## YAg₂Sn₃Se₆ in C2/m, #12
r2SCAN+rVV10 results
unscreened free-electron (Drude) plasma energy: 2.41 eV
lowest principal unscreened plasma frequency: 2.31 eV
energy of the lowest plasmon mode: 15.37 eV
percentage of solar radiation absorbed by an opaque slab: 62 %
daylight transmittance of a 10 nm film: 33 %
spectral width of the hyperbolic regime: 0.00 eV